Simulation summary

rutile germanium oxide, defect pair of a missing germanium atom and antimony at the germanium position (VGe–SbGe) by HSE06 → metastable trap level E_t − E_v (-/2-) 1.37 eV, metastable trap depth E_c − E_t (-/2-) 2.37 eV
monoclinic hafnium dioxide, defect pair of interstitial oxygen and sulfur at the oxygen position (O_i–S_O) by HSE06 (remark: S_O–O_i(+2) has rearranged away from the named sites) → metastable trap level E_t − E_v (3+/2+) 0.78 eV, metastable trap depth E_c − E_t (3+/2+) 4.91 eV, metastable trap level E_t − E_v (2+/+) 3.51 eV, metastable trap depth E_c − E_t (2+/+) 2.18 eV